Task: estimate the DFT (r2SCAN) result for FeRhPd6 (P4/mmm).
Answer: magnetic polarization J 0.67 T and spin polarization at the Fermi level -70 %

Q: What does r²SCAN+U give for Ba2FeAs2O6 (C2/m)?
A: The magnetic polarization J is 0.23 T.

Task: estimate the DFT (r2SCAN) result for ScAl (Pbcm).
Answer: magnetic polarization J 0.067 T and spin polarization at the Fermi level 14 %

Task: estimate the DFT (r2SCAN) result for Sc2Co3Sn (P63/mmc).
Answer: magnetic polarization J 0.44 T and spin polarization at the Fermi level 0.0 %

Q: What does DFT (r2SCAN) give for Y3Ni8Pt (R3m)?
A: The magnetic polarization J is 0.11 T and the spin polarization at the Fermi level is -36 %.

Task: estimate the DFT (r2SCAN) result for Sc3WFe8 (R3m).
Answer: magnetic polarization J 1.02 T and spin polarization at the Fermi level 10 %

Q: What does DFT (r2SCAN) give for Mn22FeC6 (Fm-3m)?
A: The magnetic polarization J is 0.069 T and the spin polarization at the Fermi level is -6 %.

Q: What does DFT (r2SCAN) give for TiV5C4 (C2/m)?
A: The magnetic polarization J is 0.043 T and the spin polarization at the Fermi level is -8 %.

Q: What does r²SCAN+U give for zircon-type gadolinium orthovanadate?
A: The magnetic polarization J is 0.00 T and the energetic preference for ferromagnetism over the lowest-lying alternative ordering is -1 meV per magnetic atom.

Task: estimate the r²SCAN+U result for KPuBr5 (C2/c).
Answer: magnetic polarization J 0.17 T

Task: estimate the r²SCAN+rVV10 result for BaCaPdAl (R3m).
Answer: magnetic polarization J 0.066 T and spin polarization at the Fermi level 0.0 %

Q: What does DFT (r2SCAN) give for MnAs3 (Pnma)?
A: The magnetic polarization J is 0.51 T and the spin polarization at the Fermi level is 14 %.

Task: estimate the DFT (r2SCAN) result for Yb2Ti2O7 (Fd-3m).
Answer: magnetic polarization J 0.19 T

Q: What does DFT (r2SCAN) give for Co3RuS8 (R-3)?
A: The magnetic polarization J is 0.20 T and the spin polarization at the Fermi level is 100 %.

Q: What does r²SCAN+U give for NiRhBO5 (P-1)?
A: The magnetic polarization J is 0.16 T and the spin polarization at the Fermi level is 65 %.

Q: What does DFT (r2SCAN) give for RaCe2MnS5 (I4/mcm)?
A: The magnetic polarization J is 0.11 T.

Q: What does DFT (r2SCAN) give for CoNi3 (Pmmm)?
A: The magnetic polarization J is 1.10 T and the spin polarization at the Fermi level is -73 %.
In the lab, Co0.25Ni0.75 (alloy, fcc, Fm-3m) shows a saturation moment per atom of 0.876 μB (298 K).

Q: What does r²SCAN+rVV10 give for Ba3CeCrS6 (R-3c)?
A: The magnetic polarization J is 0.041 T.

Task: estimate the r²SCAN+U result for iron(IV) fluoride (Fdd2).
Answer: magnetic polarization J 0.00 T and energetic preference for ferromagnetism over the lowest-lying alternative ordering -10 meV per magnetic atom

Task: estimate the r²SCAN+U result for SrUVO6 (P312).
Answer: magnetic polarization J 0.088 T

Q: What does DFT (r2SCAN) give for TiFeAl (Cmcm)?
A: The magnetic polarization J is 0.36 T and the spin polarization at the Fermi level is 12 %.

Task: estimate the r²SCAN+rVV10 result for CaYRh (I4mm).
Answer: magnetic polarization J 0.014 T and spin polarization at the Fermi level -27 %

Q: What does DFT (r2SCAN) give for MgFeW2N4 (P21/m)?
A: The magnetic polarization J is 0.58 T and the spin polarization at the Fermi level is -57 %.

Q: What does DFT (r2SCAN) give for TiMnCo4 (F-43m)?
A: The magnetic polarization J is 1.46 T and the spin polarization at the Fermi level is -58 %.

Task: estimate the DFT (r2SCAN) result for CaZr2Zn9 (R-3m).
Answer: magnetic polarization J 0.11 T and spin polarization at the Fermi level -5 %

Task: estimate the DFT (r2SCAN) result for AuSc6O12 (R-3).
Answer: magnetic polarization J 0.054 T and spin polarization at the Fermi level -99 %

Q: What does DFT (r2SCAN) give for FePd5Au2 (I4/mmm)?
A: The magnetic polarization J is 0.44 T and the spin polarization at the Fermi level is -55 %.

Q: What does DFT (r2SCAN) give for Ni2Pd3Cu3 (Immm)?
A: The magnetic polarization J is 0.22 T and the spin polarization at the Fermi level is -72 %.

Task: estimate the DFT (r2SCAN) result for Mn3FeIr12 (P4/mmm).
Answer: magnetic polarization J 0.045 T and spin polarization at the Fermi level -9 %

Q: What does r²SCAN+rVV10 give for K3CePu2S6 (C2/m)?
A: The magnetic polarization J is 0.39 T.

Q: What does DFT (r2SCAN) give for FeNi2Pt (I-4m2)?
A: The magnetic polarization J is 1.19 T and the spin polarization at the Fermi level is -69 %.

Task: estimate the DFT (r2SCAN) result for K2NpPuN4 (P2/m).
Answer: magnetic polarization J 0.43 T